Simulation summary

Calculations on Zn$_{2}$SeTe (R3m) with optB88-vdW yield a volume of the unit cell (hexagonal axes) of 322.4 Å³ and a number of atoms in the cell of 12. With vdW-DF-cx, we obtain for TiPtSi (F$\bar{4}$3m) a volume of the unit cell of 202.3 Å³ and a number of formula units Z of 4.